- C10H16N4O7Zn (No. 2): r²SCAN+rVV10 average Bader charge of N -1.26 e, average Bader charge of H 0.38 e, average Bader charge of Zn 1.28 e, average Bader charge of C 0.66 e, average Bader charge of O -1.28 e